DFT (PBEsol) gives Ti2CAl MAX phase (space group P63/mmc) a conventional cell volume of 109.0 Å³, a number of atoms in the cell of 8 and a volume per atom of 13.63 Å³.
DFT (r2SCAN) predicts that Sr$_{2}$ScReO$_{6}$ (space group P2$_{1}$/c) has a conventional cell volume of 256.4 Å³ and a number of formula units Z of 2.